DFT results

With r2SCAN+rVV10, we obtain for chalcopyrite TlCuS2 a −Re(ε)/Im(ε) at a wavelength of 1064 nm of 0.00, a R at 1064 nm of 45 %, a luminous transmittance in daylight (10 nm film) of 52 % and a polarization-dependent reflectance difference (1064 nm) of 1 points.

With r2SCAN+rVV10, we obtain for CoSbSe (space group Pmn2_1, orthorhombic) a −Re(ε)/Im(ε) at a wavelength of 1064 nm of 0.00, a R at 1064 nm of 47 %, a luminous transmittance in daylight (10 nm film) of 20 % and a polarization-dependent reflectance difference (1064 nm) of 1 points.